Calculated properties

Crystal & Space group & Method & Result \\
\hline
O$_{3}$TiV & R3c & r²SCAN+U and HSE06 & electronic dielectric constant 9.47; ε$_{ion}$ 21.7; RI 3.08; refractive index anisotropy (Δn) 0.063; sub-bandgap reflectance 0.259; α$_{e}$ 9.17 Å³ per formula unit \\
Y2Te3 & Fddd & r²SCAN and r²SCAN+rVV10 & electronic dielectric constant 8.23; ε$_{ion}$ 8.25; RI 2.87; refractive index anisotropy (Δn) 0.034; sub-bandgap reflectance 0.233; α$_{e}$ 29.2 Å³ per formula unit \\
LaNaSe$_{2}$ & R$\bar{3}$m & r²SCAN and r²SCAN+rVV10 & electronic dielectric constant 5.37; ε$_{ion}$ 8.01; RI 2.32; refractive index anisotropy (Δn) 0.258; sub-bandgap reflectance 0.158; α$_{e}$ 15.9 Å³ per formula unit \\
Sr2LaWO6 & C2/m & r²SCAN+U and HSE06 & electronic dielectric constant 4.29; ε$_{ion}$ 31.9; RI 2.07; refractive index anisotropy (Δn) 0.068; sub-bandgap reflectance 0.122; α$_{e}$ 18.8 Å³ per formula unit \\
AgAuBaS$_{2}$ & Cmme & r2SCAN & electronic dielectric constant 7.24; ε$_{ion}$ 14.9; RI 2.69; refractive index anisotropy (Δn) 0.169; sub-bandgap reflectance 0.210; α$_{e}$ 18.8 Å³ per formula unit \\
In2S5 & Cc & r²SCAN and r²SCAN+rVV10 & electronic dielectric constant 6.56; ε$_{ion}$ 15.0; RI 2.56; refractive index anisotropy (Δn) 0.202; sub-bandgap reflectance 0.192; α$_{e}$ 25.6 Å³ per formula unit \\
CuS$_{2}$Tb & P2$_{1}$/c & HSE06 & electronic dielectric constant 7.58; RI 2.75; refractive index anisotropy (Δn) 0.092; sub-bandgap reflectance 0.218; α$_{e}$ 12.2 Å³ per formula unit \\
CuLi$_{2}$O$_{8}$W$_{2}$ & P$\bar{1}$ & r²SCAN and HSE06 & electronic dielectric constant 4.16; ε$_{ion}$ 9.49; RI 2.04; refractive index anisotropy (Δn) 0.183; sub-bandgap reflectance 0.117; α$_{e}$ 17.0 Å³ per formula unit \\